Crystal, Symmetry, Theory, Result
HfAgGe, P-6m2, mBEEF, conventional cell volume 52.21 Å³; number of formula units Z 1
β-Sn, -, PBEsol, cell volume (4 atoms) 106.7 Å³
HfZr2O, No. 52, r2SCAN, volume of the unit cell (16 atoms) 284.3 Å³
AgVOSe, No. 25, PBEsol, volume of the conventional unit cell 71.12 Å³; number of formula units Z 1
CoPdSb2, P-3m1, r2SCAN, cell volume V 73.75 Å³; number of formula units Z 1
NiAg, No. 166, r2SCAN, "unit cell volume (hexagonal axes, Z = 3) 83.61 Å³; volume per atom 13.93 Å³"
Ag2CuGaF6, No. 12, PET-MAD-S 1.6 (machine-learned potential), cell volume V 271.9 Å³; number of formula units Z 2
Co7Ni, No. 225, EAM (force field), conventional cell volume 356.3 Å³; number of formula units Z 4